Simulation summary

Within DFT-r2SCAN, tetragonal Zn$_2$Hf$_3$ (P4/mmm, tetragonal) is found to have a unit cell volume (Z = 2) of 186.5 Å³ and a volume per atom of 18.65 Å³. Within r2SCAN+rVV10, trigonal La$_2$SrAs$_3$ (P$\bar{3}$m1, trigonal) is found to have a unit cell volume of 180.5 Å³ and a number of atoms in the cell of 6. orthorhombic Cu$_3$Y$_2$RbS$_5$ (Cmcm, orthorhombic) was studied in DFT-r2SCAN, where its unit cell volume (44 atoms) equals 904.6 Å³. Within DFT-PBEsol, SrTa2O6 (Pnma) is found to have a volume of the conventional unit cell (Z = 4) of 469.8 Å³. Within DFT-r2SCAN, hexagonal lithium telluride (Li$_2$Te) (P6$_3$/mmc, hexagonal) is found to have a volume of the unit cell (Z = 2) of 138.4 Å³ and a volume per atom of 23.06 Å³. Within DFT-r2SCAN, cubic InLa$_2$Si (Fm$\bar{3}$m, cubic) is found to have a conventional cell volume of 453.3 Å³ and a number of atoms in the cell of 16. rhombohedral lithium zirconium chloride (Li$_2$ZrCl$_6$) (R$\bar{3}$, rhombohedral) was studied in r2SCAN+D4, where its cell volume (hexagonal axes, Z = 3) equals 617.5 Å³. Within DFT-r2SCAN, hexagonal TiBaSi$_3$O$_9$ (P6$_3$, hexagonal) is found to have a cell volume of 395.6 Å³ and a number of atoms in the cell of 28. tetragonal CoVZrSi$_2$ (I$\bar{4}$m2, tetragonal) was studied in DFT-r2SCAN, where its unit cell volume equals 147.4 Å³ and its number of formula units Z equals 2. OsO2 (C2/m) was studied in DFT-PBEsol, where its cell volume equals 186.7 Å³ and its number of atoms in the cell equals 18. Within vdW-DF2, orthorhombic zinc selenide (ZnSe) (Cmc2$_1$, orthorhombic) is found to have a unit cell volume (8 atoms) of 205.3 Å³ and a volume per atom of 25.66 Å³. Within r2SCAN+rVV10, orthorhombic GeClI (Pnma, orthorhombic) is found to have a volume of the unit cell of 361.9 Å³ and a number of atoms in the cell of 12. TiAu3 (Fmmm) was studied in HSE03, where its unit cell volume equals 271.3 Å³ and its number of formula units Z equals 4. TiCu5 (F-43m) was studied in DFT-PBEsol, where its volume of the unit cell (Z = 4) equals 296.1 Å³. monoclinic GaAl$_2$InN$_2$Sb$_2$ (Pm, monoclinic) was studied in HISS, where its volume of the unit cell (8 atoms) equals 153.5 Å³. A15 vanadium-gallium was studied in AM05, where its unit cell volume (8 atoms) equals 106.2 Å³ and its volume per atom equals 13.27 Å³. Within MACE-MPA-0 (machine-learned potential), Sc4Co2Sn5 (C2/m) is found to have a unit-cell volume (Z = 2) of 465.1 Å³. Within PET-MAD-S 1.6 (machine-learned potential), trigonal Sn$_2$AgAu (P$\bar{3}$m1, trigonal) is found to have a conventional cell volume of 92.81 Å³, a number of atoms in the cell of 4 and a volume per atom of 23.20 Å³. monoclinic Ga$_2$BaGe$_2$O$_8$ (P2$_1$/c, monoclinic) was studied in revPBE, where its conventional cell volume (Z = 4) equals 874.6 Å³ and its volume per atom equals 16.82 Å³. Within DFT-r2SCAN, triclinic CaKI$_2$Br (P1, triclinic) is found to have a unit-cell volume of 423.0 Å³ and a number of formula units Z of 2. Within PET-OMat-S (machine-learned potential), orthorhombic Zn$_5$NiSc$_6$ (Cmmm, orthorhombic) is found to have a cell volume of 438.6 Å³, a number of formula units Z of 2 and a volume per atom of 18.28 Å³. trigonal SnLi$_2$Se$_2$Cl$_2$ (P$\bar{3}$m1, trigonal) was studied in DFT-r2SCAN, where its cell volume V (14 atoms) equals 329.7 Å³. Within DFT-PBEsol, rhombohedral Sn$_2$Pb$_2$SeTe$_3$ (R$\bar{3}$m, rhombohedral) is found to have a cell volume (hexagonal axes, 24 atoms) of 742.1 Å³. Within MEAM (force field), B20 AlPd is found to have a cell volume (8 atoms) of 108.5 Å³. orthorhombic In$_2$SeS (Pmn2$_1$, orthorhombic) was studied in PET-MAD-S 1.6+D3(BJ) (machine-learned potential), where its volume of the unit cell equals 201.9 Å³, its number of formula units Z equals 2 and its volume per atom equals 25.24 Å³. Within DFT-PBEsol, rhombohedral RuKO$_3$ (R$\bar{3}$m, rhombohedral) is found to have a cell volume (hexagonal axes, Z = 6) of 422.0 Å³. Within DFT-r2SCAN, NiAs-type CuSn is found to have a volume of the conventional unit cell of 74.40 Å³ and a number of formula units Z of 2. triclinic C$_{10}$H$_7$Sb$_3$ (P$\bar{1}$, triclinic) was studied in rVV10, where its unit cell volume (40 atoms) equals 598.0 Å³. Within DFT-r2SCAN, tetragonal Zr$_6$Y$_2$LaN$_9$ (I4/mmm, tetragonal) is found to have a conventional cell volume of 479.2 Å³, a number of atoms in the cell of 36 and a volume per atom of 13.31 Å³. rhombohedral AuRuF$_6$ (R$\bar{3}$, rhombohedral) was studied in DFT-PBEsol (remark: not the ground state), where its unit cell volume (hexagonal axes) equals 353.1 Å³ and its number of formula units Z equals 3. Within DFT-PBEsol, tetragonal Al$_3$PAs$_2$ (I$\bar{4}$m2, tetragonal) is found to have a unit cell volume (Z = 2) of 264.5 Å³ and a volume per atom of 22.04 Å³. Within DFT (LDA), GeSi4 (R-3m) is found to have a volume of the unit cell (hexagonal axes, 30 atoms) of 598.9 Å³.